formula, space group, method, remark, result
rhombohedral lead zirconium oxide PbZrO₃, "R-3, no. 148", r2SCAN+rVV10, -, highest phonon frequency 660 cm-1; mean phonon frequency 294 cm-1; Debye temperature of the mean phonon frequency 564 K; widest phonon gap 19 cm-1; zero point energy 54.7 meV/atom; isochoric specific heat at 298 K 0.295 J/(g K)
rhombohedral InAsF₆, "R-3, no. 148", r2SCAN meta-GGA, -, highest phonon frequency 715 cm-1; highest longitudinal phonon frequency at gamma 714 cm-1; mean phonon frequency 298 cm-1; Debye temperature of the mean phonon frequency 572 K; widest phonon gap 138 cm-1; zero point energy 55.4 meV/atom
orthorhombic strontium zinc tin oxide Sr₂ZnSnO₅, "Cmc2₁, no. 36", r2SCAN meta-GGA, -, highest phonon frequency 611 cm-1; highest longitudinal phonon frequency at gamma 606 cm-1
orthorhombic Cu₃AsSe₂S₂, "Fmm2, no. 42", r2SCAN meta-GGA, "may be too low, without LO-TO splitting", highest phonon frequency 320 cm-1
Ba3Hf2O5S2, I4/mmm, r2SCAN meta-GGA, -, highest phonon frequency 750 cm-1; highest longitudinal phonon frequency at gamma 750 cm-1; mean phonon frequency 239 cm-1; Debye temperature of the mean phonon frequency 459 K; widest phonon gap 0 cm-1; zero point energy 44.5 meV/atom
tetragonal potassium iron fluoride K₂FeF₄, "I4/mmm, no. 139", r2SCAN+U, -, highest phonon frequency 501 cm-1; highest longitudinal phonon frequency at gamma 482 cm-1; mean phonon frequency 197 cm-1; Debye temperature of the mean phonon frequency 379 K; widest phonon gap 15 cm-1; zero point energy 36.7 meV/atom
monoclinic K₂NaBP₂, "C2/m, no. 12", r2SCAN+rVV10, -, highest phonon frequency 1177 cm-1; highest longitudinal phonon frequency at gamma 1177 cm-1; mean phonon frequency 230 cm-1; Debye temperature of the mean phonon frequency 441 K; widest phonon gap 621 cm-1; zero point energy 42.7 meV/atom
monoclinic strontium tantalum nitride Sr₂TaN₃, "C2/c, no. 15", r2SCAN meta-GGA, -, highest phonon frequency 965 cm-1; highest longitudinal phonon frequency at gamma 965 cm-1; mean phonon frequency 302 cm-1; Debye temperature of the mean phonon frequency 579 K; widest phonon gap 166 cm-1; zero point energy 56.2 meV/atom
monoclinic barium lanthanum silver oxide BaLaAgO₃, "P2₁/m, no. 11", r2SCAN meta-GGA, -, highest phonon frequency 601 cm-1; highest longitudinal phonon frequency at gamma 600 cm-1; mean phonon frequency 220 cm-1; Debye temperature of the mean phonon frequency 422 K; widest phonon gap 22 cm-1; zero point energy 40.9 meV/atom
tetragonal rubidium potassium zinc fluoride RbK₂Zn₂F₇, "I4/mmm, no. 139", r2SCAN meta-GGA, -, highest phonon frequency 500 cm-1; highest longitudinal phonon frequency at gamma 459 cm-1; mean phonon frequency 205 cm-1; Debye temperature of the mean phonon frequency 393 K; widest phonon gap 0 cm-1; zero point energy 38.1 meV/atom
orthorhombic C₈H₈Cl₂N₄Zn, "Ccce, no. 68", r2SCAN+rVV10, -, highest phonon frequency 3206 cm-1; mean phonon frequency 1028 cm-1; Debye temperature of the mean phonon frequency 1972 K; widest phonon gap 1556 cm-1; zero point energy 191.1 meV/atom; isochoric specific heat at 298 K 0.814 J/(g K)
rhombohedral praseodymium zirconium fluoride PrZr₃F₁₅, "R3m, no. 160", r2SCAN meta-GGA, -, highest phonon frequency 683 cm-1; highest longitudinal phonon frequency at gamma 664 cm-1; mean phonon frequency 273 cm-1; Debye temperature of the mean phonon frequency 523 K; widest phonon gap 52 cm-1; zero point energy 50.7 meV/atom
Cs2Ni3Se4, Fmmm, r2SCAN+rVV10, -, highest phonon frequency 303 cm-1; mean phonon frequency 149 cm-1; Debye temperature of the mean phonon frequency 287 K; widest phonon gap 27 cm-1; zero point energy 27.8 meV/atom; isochoric specific heat at 298 K 0.280 J/(g K)
CaIn2SnO6, R3, r2SCAN meta-GGA, -, highest phonon frequency 639 cm-1; highest longitudinal phonon frequency at gamma 633 cm-1; mean phonon frequency 335 cm-1; Debye temperature of the mean phonon frequency 642 K; widest phonon gap 17 cm-1; zero point energy 62.3 meV/atom
KClO4, Pnma, r2SCAN meta-GGA, -, highest phonon frequency 1204 cm-1; highest longitudinal phonon frequency at gamma 1204 cm-1; mean phonon frequency 445 cm-1; Debye temperature of the mean phonon frequency 853 K; widest phonon gap 312 cm-1; zero point energy 82.7 meV/atom
monoclinic strontium cobalt iridium oxide Sr₃CoIrO₆, "C2/c, no. 15", r2SCAN+U, -, highest phonon frequency 649 cm-1; mean phonon frequency 286 cm-1; Debye temperature of the mean phonon frequency 548 K; widest phonon gap 24 cm-1; zero point energy 53.1 meV/atom; isochoric specific heat at 298 K 0.374 J/(g K)